First-principles data

* K₂AgVCl₆ [P3̄m1]: DFT-HSE06 (remark: another spin order may be lower) total magnetic moment 2.0 μB per formula unit
* FePt₂Ni₈ [C2/m]: DFT-PBEsol total magnetic moment 8.40 μB per formula unit
* YAu3Te3 [R-3]: r2SCAN+rVV10 total magnetic moment 0.00 μB per formula unit
* full-Heusler Ni₂MnSn: LAK total magnetic moment 4.90 μB per formula unit
* Cs₃CuF₆ [P1̄]: HISS (remark: another spin order may be lower) total magnetic moment 2.0 μB per formula unit
* NiFBr [R3m]: rev-vdW-DF2 (remark: another spin order may be lower) total magnetic moment 2.00 μB per formula unit
* NaAgZn₄Sc₂O₈ [R3̄m]: DFT-PBEsol total magnetic moment 0.00 μB per formula unit
* BaAl₂O(BO₃)₂ [Cmcm]: DFT-r2SCAN total magnetic moment 0.00 μB per formula unit